First-principles data

| formula | symmetry | functional | isochoric heat capacity (50 K) [J/(mol K)] | isochoric heat capacity (100 K) [J/(mol K)] | isochoric heat capacity (200 K) [J/(mol K)] | isochoric heat capacity (298 K) [J/(mol K)] | isochoric heat capacity (600 K) [J/(mol K)] | isochoric heat capacity (1000 K) [J/(mol K)] | observed |
|---|---|---|---|---|---|---|---|---|---|
| RuSnSbO6 | P42nm | r²SCAN | 16.2 | 59.4 | 126.0 | 164.7 | 205.2 | 216.9 | - |
| hexagonal Ge2Sb2Te5 | P-3m1 | r2SCAN+rVV10 | 125.1 | 188.1 | 214.2 | 219.6 | 223.2 | 224.1 | Ge2Sb2Te5 (phase not stated): heat capacity 210 J/(mol K) |
| MgNa2SiO4 | Pc | r²SCAN | 19.2 | 58.4 | 113.6 | 144.0 | 180.0 | 192.0 | - |
| Ho2ZnS4 | Pnma | r²SCAN | 48.3 | 100.8 | 147.0 | 161.0 | 170.8 | 173.6 | - |